DFT results

| Crystal | Symmetry | Functional | Result |
|---|---|---|---|
| Mo₃BN₅ | No. 2 | r2SCAN | cell volume V (36 atoms) 361.8 Å³ |
| Ra₂LaTaO₆ | No. 12 | r2SCAN | unit cell volume (20 atoms) 335.2 Å³ |
| cubic vacancy-ordered double perovskite rubidium hexaiodotellurate(IV) | - | optB88-vdW | unit cell volume (36 atoms) 1573 Å³ |
| Cu₂InGaO₄ | No. 51 | PET-OMat-S (machine-learned potential) | unit cell volume (16 atoms) 204.8 Å³ |
| Ca₃Ag₈ | No. 229 | r2SCAN | unit cell volume (Z = 4) 975.9 Å³; volume per atom 22.18 Å³ |
| Sn₆SSeTe₄ | No. 164 | PBEsol | cell volume 346.3 Å³; number of formula units Z 1 |
| Ta₃B₂ | No. 127 | PET-OMat-S (machine-learned potential) | unit cell volume 127.3 Å³; number of formula units Z 2; volume per atom 12.73 Å³ |
| LaAcCl₄F₂ | No. 187 | r2SCAN+rVV10 | unit-cell volume 198.2 Å³; number of formula units Z 1 |
| Ni₂Co₇ | No. 71 | MEAM (force field) | cell volume (Z = 2) 198.5 Å³; volume per atom 11.03 Å³ |
| SnGeSe4 | I-4 | r2SCAN | unit-cell volume 364.4 Å³; number of formula units Z 2; volume per atom 30.37 Å³ |
| Rb3U3GeSe8 | R-3m | r2SCAN+rVV10 | unit cell volume (hexagonal axes) 1457 Å³; number of formula units Z 3 |
| carbon bisulfide | No. 136 | r2SCAN+D3(BJ) | unit cell volume (Z = 2) 161.6 Å³; volume per atom 26.93 Å³ |